Simulation summary

crystal, space group, theory, remark, Pockels coefficient r63 [pm/V], Pockels coefficient r41 [pm/V]
ZnBeS2, I-42d, r2SCAN, signs depend on the cell's orientation, -0.94, -0.77